Calculated properties

W3Mo (Fm-3m) was studied in PBEsol, where its crystal density equals 17.21 g cm⁻³, its mean NN distance equals 2.727 Å, its length of lattice vector a equals 6.299 Å, its average nearest-neighbor distance around Mo (CN = 8) equals 2.727 Å and its average nearest-neighbor distance around W (CN = 8) equals 2.727 Å.
Within r2SCAN, RhLuO3 (Pnma) is found to have a crystal density of 9.79 g cm⁻³, a decomposition energy (negative if stable) of -32 meV/atom and a cohesive energy (E_coh) of 6.07 eV/atom.
Within r2SCAN, Al3CuZr2 (P6_3/mmc) is found to have a total magnetic moment per atom of 0.23 μB/atom.
Within PBEsol, IrCuAl2 (P4/mmm) is found to have a density of states within about 0.2 eV of the Fermi energy of 0.271 states/eV per atom, a G_VRH of 81.81 GPa, a Young's modulus (Voigt–Reuss–Hill average) of 213.2 GPa, an elastic tensor component C11 of 265.3 GPa, an elastic tensor component C12 of 134.5 GPa and an elastic tensor component C13 of 152.5 GPa.